Computed values

At the r²SCAN+U and HSE06 level, Zn₂FeCr₃O₈ (R3̄m) shows a clamped-ion dielectric permittivity ε(∞) of 4.47, a vibrational part of the static dielectric constant of 6.04, a refractive index of 2.11, a birefringence magnitude of 0.014, a sub-gap reflectivity R of 0.128 and an electronic part of the polarisability (αel) of 18.7 Å³ per formula unit.
According to HSE06 hybrid DFT, Ba2MgB6O12 (R-3) has a clamped-ion dielectric permittivity ε(∞) of 2.76, a refractive index of 1.66, a birefringence magnitude of 0.113, a sub-gap reflectivity R of 0.062 and an electronic part of the polarisability (αel) of 21.2 Å³ per formula unit.
According to r2SCAN meta-GGA, Sr₂YBiO₆ (P2₁/c) has a clamped-ion dielectric permittivity ε(∞) of 4.16, a vibrational part of the static dielectric constant of 14.1, a refractive index of 2.04, a birefringence magnitude of 0.013, a sub-gap reflectivity R of 0.117 and an electronic part of the polarisability (αel) of 18.2 Å³ per formula unit.
According to r²SCAN+U+rVV10 and HSE06, alpha-vanadium oxysulfate has a clamped-ion dielectric permittivity ε(∞) of 3.25, a vibrational part of the static dielectric constant of 3.68, a refractive index of 1.80, a birefringence magnitude of 0.049, a sub-gap reflectivity R of 0.082 and an electronic part of the polarisability (αel) of 7.86 Å³ per formula unit. In the lab, VO(SO4) (phase not stated) shows a refractive index of 1.731 (at 589 nm, least principal value).
According to HSE06 hybrid DFT, MnV₂TeO₇ (P1̄) has a clamped-ion dielectric permittivity ε(∞) of 4.37, a refractive index of 2.09, a birefringence magnitude of 0.153, a sub-gap reflectivity R of 0.124 and an electronic part of the polarisability (αel) of 18.2 Å³ per formula unit.
At the HSE06 hybrid DFT level, BaSrYSbO₆ (F4̄3m) shows a clamped-ion dielectric permittivity ε(∞) of 3.67, a refractive index of 1.92, a birefringence magnitude of 0.000, a sub-gap reflectivity R of 0.099 and an electronic part of the polarisability (αel) of 16.5 Å³ per formula unit.
At the HSE06 hybrid DFT level, Pb5(PO4)3I (P63/m) shows a clamped-ion dielectric permittivity ε(∞) of 4.22, a refractive index of 2.05, a birefringence magnitude of 0.031, a sub-gap reflectivity R of 0.119 and an electronic part of the polarisability (αel) of 41.8 Å³ per formula unit.
According to HSE06 hybrid DFT, K3YV2O8 (P-3m1) has a clamped-ion dielectric permittivity ε(∞) of 3.03, a refractive index of 1.74, a birefringence magnitude of 0.001, a sub-gap reflectivity R of 0.073 and an electronic part of the polarisability (αel) of 22.0 Å³ per formula unit.